{"formula": "LiAgCl2", "sg": "P63mc", "xc": "r2SCAN+rVV10", "volume of the conventional unit cell [Å³]": 150.0, "number of formula units Z": 2}
{"formula": "V₆BaO₁₁", "sg": "P6₃/mmc, no. 194", "xc": "AM05", "volume of the conventional unit cell [Å³]": 370.4, "number of formula units Z": 2}
{"formula": "famatinite-type GaIn₃As₄", "xc": "HSE06 hybrid DFT", "volume of the conventional unit cell [Å³]": 431.1, "number of formula units Z": 2}
{"formula": "zirconium dialuminide", "sg": "P6/mmm, no. 191", "xc": "vdW-DF-cx", "volume of the conventional unit cell [Å³]": 54.07, "number of formula units Z": 1}